Simulation summary

| compound | space group | method | result |
|---|---|---|---|
| TiFeP | P-62m | r2SCAN meta-GGA | unit cell volume (9 atoms) 112.5 Å³; volume per atom 12.50 Å³ |
| PbICl | F-43m | r2SCAN+rVV10 | unit cell volume (Z = 4) 412.7 Å³ |
| Ag$_3$Pt | Pm-3m | PET-OMAD-S (machine-learned potential) | unit cell volume (Z = 1) 64.26 Å³ |
| RuTi$_2$Ge$_2$ | P4/mbm | HSE12 | unit cell volume 151.7 Å³; number of formula units Z 2 |
| CdLi$_3$ | Fm-3m | DFT (PBEsol) | unit cell volume (Z = 4) 285.3 Å³; volume per atom 17.83 Å³ |
| In$_5$Pt$_2$Zr$_4$ | P2/m | r2SCAN meta-GGA | unit cell volume 235.4 Å³; number of atoms in the cell 11 |
| GaZnCoAg | F-43m | MS-PBEl | unit cell volume (Z = 4) 226.0 Å³ |
| AlPtFe$_2$C | P4/mmm | PET-OMat-S (machine-learned potential) | unit cell volume (5 atoms) 59.41 Å³; volume per atom 11.88 Å³ |